DFT results

With r²SCAN, we obtain for monoclinic EuGe2O5 [C2/c] a density of states at the Fermi energy of 0.42 per eV per atom.
Calculations on orthorhombic Ba2CaPt2 [Immm] with r²SCAN yield a density of states at the Fermi energy of 0.49 per eV per atom.
With r²SCAN+rVV10, we obtain for BiSb5 [Cc] a density of states at the Fermi energy of 0.029 per eV per atom.
With r²SCAN+rVV10, we obtain for triclinic Ag2PTeSe4 [P1] a density of states at the Fermi energy of 0.11 per eV per atom.
With r²SCAN, we obtain for HfTi2Ni2Pd2As4 [Pm] a density of states at the Fermi energy of 0.18 per eV per atom.
Calculations on orthorhombic Ba8NiAu3 [C222] with r²SCAN yield a density of states at the Fermi energy of 0.74 per eV per atom.
With r²SCAN, we obtain for hexagonal Zr2Ta3Rh [P63/mmc] a density of states at the Fermi energy of 0.57 per eV per atom.
Calculations on monoclinic VGa [P21/m] with r²SCAN yield a density of states at the Fermi energy of 0.14 per eV per atom.
With r²SCAN, we obtain for trigonal Ag14Mn2Se9 [P-3] a density of states at the Fermi energy of 0.008 per eV per atom.
Calculations on orthorhombic Cr2Pd8Si [Immm] with r²SCAN yield a density of states at the Fermi energy of 0.67 per eV per atom.
With r²SCAN, we obtain for tetragonal La2NiIn8 [P4/mmm] a density of states at the Fermi energy of 0.43 per eV per atom.
Calculations on orthorhombic Pd14AuTe [Amm2] with r²SCAN yield a density of states at the Fermi energy of 1.17 per eV per atom.
With r²SCAN, we obtain for monoclinic Mn7Ru6 [C2] a density of states at the Fermi energy of 0.62 per eV per atom.
Calculations on orthorhombic Y2NiIrZn [Imm2] with r²SCAN yield a density of states at the Fermi energy of 0.55 per eV per atom.
Calculations on CoZr4S8 [C2/m] with r²SCAN yield a density of states at the Fermi energy of 0.32 per eV per atom.
Calculations on CaY2Zr3N6 [C2/m] with r²SCAN yield a density of states at the Fermi energy of 0.20 per eV per atom.